HSE06+SOC run on Ag4TeO5 (space group I4/m), free carriers (electrons) finished: peak thermoelectric power factor per relaxation time at 300 K = 2.9 ×10¹⁰ W/(m K² s), peak thermoelectric power factor per relaxation time at 600 K = 8.0 ×10¹⁰ W/(m K² s), peak thermoelectric power factor per relaxation time at 900 K = 14 ×10¹⁰ W/(m K² s)
r2SCAN+SOC run on fluorite-type strontium difluoride, free carriers (electrons) finished: peak thermoelectric power factor per relaxation time at 300 K = 3.0 ×10¹⁰ W/(m K² s), peak thermoelectric power factor per relaxation time at 600 K = 8.4 ×10¹⁰ W/(m K² s), peak thermoelectric power factor per relaxation time at 900 K = 15 ×10¹⁰ W/(m K² s)
r2SCAN+SOC run on mercury(II) sulfide (space group P63/m), holes (remark: The undoped crystal's own electrons and holes change the coefficient by 10 μV/K or more up to 10¹⁸ per cm³ at 300 K, up to 10¹⁹ at 600 K and up to 10²⁰ at 900 K, and the second set's often at heavier doping and lower temperature too. Those values, of which some even have their sign reversed, hang on the gap, and on giving electrons and holes the same relaxation time. r2SCAN usually makes a gap too narrow. HSE06 gives these bands a gap of 0.67 eV) finished: peak thermoelectric power factor per relaxation time at 300 K = 5.6 ×10¹⁰ W/(m K² s), peak thermoelectric power factor per relaxation time at 600 K = 11 ×10¹⁰ W/(m K² s), peak thermoelectric power factor per relaxation time at 900 K = 15 ×10¹⁰ W/(m K² s)
HSE06+SOC run on BIT (space group Cc), holes finished: peak thermoelectric power factor per relaxation time at 300 K = 8.5 ×10¹⁰ W/(m K² s), peak thermoelectric power factor per relaxation time at 600 K = 11 ×10¹⁰ W/(m K² s), peak thermoelectric power factor per relaxation time at 900 K = 13 ×10¹⁰ W/(m K² s)
HSE06+SOC run on BaS4O13 (space group C2/c), free carriers (electrons) finished: peak thermoelectric power factor per relaxation time at 300 K = 3.4 ×10¹⁰ W/(m K² s), peak thermoelectric power factor per relaxation time at 600 K = 8.3 ×10¹⁰ W/(m K² s), peak thermoelectric power factor per relaxation time at 900 K = 12 ×10¹⁰ W/(m K² s)
r2SCAN+SOC run on CaTiSiO5 (space group C2/c), holes finished: peak thermoelectric power factor per relaxation time at 300 K = 17 ×10¹⁰ W/(m K² s), peak thermoelectric power factor per relaxation time at 600 K = 30 ×10¹⁰ W/(m K² s), peak thermoelectric power factor per relaxation time at 900 K = 33 ×10¹⁰ W/(m K² s)
HSE06+SOC run on Ca4TiN4 (space group P-1), holes finished: peak thermoelectric power factor per relaxation time at 300 K = 8.9 ×10¹⁰ W/(m K² s)
HSE06+SOC run on tetragonal bismuthyl iodide (space group P4/nmm), holes finished: peak thermoelectric power factor per relaxation time at 300 K = 37 ×10¹⁰ W/(m K² s), peak thermoelectric power factor per relaxation time at 600 K = 70 ×10¹⁰ W/(m K² s), peak thermoelectric power factor per relaxation time at 900 K = 86 ×10¹⁰ W/(m K² s)
r2SCAN+SOC run on Na7Al3O8 (space group P-1), holes (remark: The holes are so heavy that they may hop rather than move in bands, which the calculation assumes) finished: peak thermoelectric power factor per relaxation time at 300 K = 2.4 ×10¹⁰ W/(m K² s), peak thermoelectric power factor per relaxation time at 600 K = 2.2 ×10¹⁰ W/(m K² s), peak thermoelectric power factor per relaxation time at 900 K = 2.5 ×10¹⁰ W/(m K² s)
r2SCAN+SOC run on Cs2NaGaF6 (space group R-3m), holes (remark: The holes are so heavy that they may hop rather than move in bands, which the calculation assumes) finished: peak thermoelectric power factor per relaxation time at 300 K = 3.1 ×10¹⁰ W/(m K² s), peak thermoelectric power factor per relaxation time at 600 K = 3.8 ×10¹⁰ W/(m K² s), peak thermoelectric power factor per relaxation time at 900 K = 3.9 ×10¹⁰ W/(m K² s)
r2SCAN+SOC run on marcasite-type ruthenium diantimonide (space group Pnnm), holes (remark: The undoped crystal's own electrons and holes change the coefficient by 10 μV/K or more up to 10¹⁸ per cm³ at 300 K, up to 10²⁰ at 600 K and up to 10²⁰ at 900 K, and the second set's often at heavier doping and lower temperature too. Those values hang on the gap, and on giving electrons and holes the same relaxation time. HSE06 gives these bands a gap of 0.52 eV) finished: maximum power factor divided by relaxation time at 300 K with a Seebeck coefficient magnitude of at least 100 μV/K = 17 ×10¹⁰ W/(m K² s)
r2SCAN+SOC run on RbHoSe2 (space group R-3m), holes finished: peak thermoelectric power factor per relaxation time at 300 K = 4.3 ×10¹⁰ W/(m K² s), peak thermoelectric power factor per relaxation time at 600 K = 11 ×10¹⁰ W/(m K² s), peak thermoelectric power factor per relaxation time at 900 K = 20 ×10¹⁰ W/(m K² s)
r2SCAN+SOC run on CdInSbTe (space group R3m), holes (remark: The undoped crystal's own electrons and holes change the coefficient by 10 μV/K or more up to 10¹⁸ per cm³ at 600 K and up to 10¹⁹ at 900 K, and the second set's often at heavier doping and lower temperature too. Those values, of which some even have their sign reversed, hang on the gap, and on giving electrons and holes the same relaxation time. r2SCAN usually makes a gap too narrow. HSE06 gives these bands a gap of 0.55 eV) finished: peak thermoelectric power factor per relaxation time at 300 K = 4.2 ×10¹⁰ W/(m K² s), peak thermoelectric power factor per relaxation time at 600 K = 13 ×10¹⁰ W/(m K² s), peak thermoelectric power factor per relaxation time at 900 K = 25 ×10¹⁰ W/(m K² s)
r2SCAN+SOC run on AuAsO3 (space group C2/m), holes (remark: The undoped crystal's own electrons and holes change the coefficient by 10 μV/K or more up to 10²⁰ per cm³ at 300 K, up to 10²⁰ at 600 K and up to 10²¹ at 900 K, and the second set's often at heavier doping and lower temperature too. Those values, of which some even have their sign reversed, hang on the overlap, and on giving electrons and holes the same relaxation time. r2SCAN can close a real gap. HSE06 gives these bands a gap of 0.30 eV) finished: peak thermoelectric power factor per relaxation time at 300 K = 6.4 ×10¹⁰ W/(m K² s), peak thermoelectric power factor per relaxation time at 600 K = 9.3 ×10¹⁰ W/(m K² s), peak thermoelectric power factor per relaxation time at 900 K = 14 ×10¹⁰ W/(m K² s)
r2SCAN+SOC run on CuSnSeF (space group P4/nmm), free carriers (electrons) (remark: The undoped crystal's own electrons and holes change the coefficient by 10 μV/K or more up to 10¹⁸ per cm³ at 600 K and up to 10¹⁹ at 900 K, and the second set's often at heavier doping and lower temperature too. Those values hang on the gap, and on giving electrons and holes the same relaxation time. r2SCAN usually makes a gap too narrow. HSE06 gives these bands a gap of 1.23 eV) finished: maximum power factor divided by relaxation time at 300 K with a Seebeck coefficient magnitude of at least 100 μV/K = 16 ×10¹⁰ W/(m K² s)
r2SCAN+SOC run on Ge(PO4)F (space group Pnma), holes finished: peak thermoelectric power factor per relaxation time at 300 K = 17 ×10¹⁰ W/(m K² s), peak thermoelectric power factor per relaxation time at 600 K = 25 ×10¹⁰ W/(m K² s), peak thermoelectric power factor per relaxation time at 900 K = 26 ×10¹⁰ W/(m K² s)
HSE06+SOC run on orthorhombic zinc monoarsenide, free carriers (electrons) finished: peak thermoelectric power factor per relaxation time at 300 K = 13 ×10¹⁰ W/(m K² s), peak thermoelectric power factor per relaxation time at 600 K = 37 ×10¹⁰ W/(m K² s), peak thermoelectric power factor per relaxation time at 900 K = 66 ×10¹⁰ W/(m K² s)
r2SCAN+SOC run on ReGaSi (space group P4/nmm), free carriers (electrons) (remark: The undoped crystal's own electrons and holes change the coefficient by 10 μV/K or more up to 10¹⁸ per cm³ at 300 K, up to 10¹⁹ at 600 K and up to 10²⁰ at 900 K, and the second set's often at heavier doping and lower temperature too. Those values hang on the gap, and on giving electrons and holes the same relaxation time. HSE06 gives these bands a gap of 0.63 eV) finished: maximum power factor divided by relaxation time at 300 K with a Seebeck coefficient magnitude of at least 100 μV/K = 17 ×10¹⁰ W/(m K² s)
r2SCAN+SOC run on K4BaU3O12 (space group Im-3m), holes finished: peak thermoelectric power factor per relaxation time at 300 K = 9.7 ×10¹⁰ W/(m K² s), peak thermoelectric power factor per relaxation time at 600 K = 23 ×10¹⁰ W/(m K² s), peak thermoelectric power factor per relaxation time at 900 K = 30 ×10¹⁰ W/(m K² s)
r2SCAN+SOC run on YMgCuP2 (space group P3m1), free carriers (electrons) (remark: The undoped crystal's own electrons and holes change the coefficient by 10 μV/K or more up to 10¹⁹ per cm³ at 600 K and up to 10²⁰ at 900 K, and the second set's often at heavier doping and lower temperature too. Those values, of which some even have their sign reversed, hang on the gap, and on giving electrons and holes the same relaxation time. r2SCAN usually makes a gap too narrow. HSE06 gives these bands a gap of 0.77 eV) finished: peak thermoelectric power factor per relaxation time at 300 K = 12 ×10¹⁰ W/(m K² s), peak thermoelectric power factor per relaxation time at 600 K = 39 ×10¹⁰ W/(m K² s), peak thermoelectric power factor per relaxation time at 900 K = 75 ×10¹⁰ W/(m K² s)
r2SCAN+SOC run on tin(II) oxide (space group Pmn21), holes finished: peak thermoelectric power factor per relaxation time at 300 K = 8.6 ×10¹⁰ W/(m K² s), peak thermoelectric power factor per relaxation time at 600 K = 21 ×10¹⁰ W/(m K² s), peak thermoelectric power factor per relaxation time at 900 K = 42 ×10¹⁰ W/(m K² s)
HSE06+SOC run on Ba2ZnO3 (space group C2/c), electrons finished: peak thermoelectric power factor per relaxation time at 300 K = 2.6 ×10¹⁰ W/(m K² s), peak thermoelectric power factor per relaxation time at 600 K = 7.1 ×10¹⁰ W/(m K² s), peak thermoelectric power factor per relaxation time at 900 K = 13 ×10¹⁰ W/(m K² s)
r2SCAN+SOC run on AgSbO3 (space group Fd-3m), holes (remark: The undoped crystal's own electrons and holes change the coefficient by 10 μV/K or more up to 10¹⁸ per cm³ at 600 K and up to 10¹⁹ at 900 K, and the second set's often at heavier doping and lower temperature too. Those values, of which some even have their sign reversed, hang on the gap, and on giving electrons and holes the same relaxation time. r2SCAN usually makes a gap too narrow. HSE06 gives these bands a gap of 2.00 eV; The holes are so heavy that they may hop rather than move in bands, which the calculation assumes) finished: peak thermoelectric power factor per relaxation time at 300 K = 16 ×10¹⁰ W/(m K² s), peak thermoelectric power factor per relaxation time at 600 K = 23 ×10¹⁰ W/(m K² s), peak thermoelectric power factor per relaxation time at 900 K = 24 ×10¹⁰ W/(m K² s)
HSE06+SOC run on BaCu2GeS4 (space group P3121), holes finished: peak thermoelectric power factor per relaxation time at 300 K = 5.3 ×10¹⁰ W/(m K² s), peak thermoelectric power factor per relaxation time at 600 K = 11 ×10¹⁰ W/(m K² s)